First-principles data

## NH4Ni(HCO2)Cl2 (C2/c)
r2SCAN+U+rVV10 results
E_above_hull: 50 meV atom⁻¹
crystal density: 2.36 g cm⁻³